With r2SCAN with HSE06 band edges, we obtain for interstitial Li in monoclinic ZrO2 in P21/c (in the growth that favours it most) (remark: further charges may be stable) a formation energy E_f of the defect with charge +1 for a Fermi level at the top of the valence band of -3.27 eV.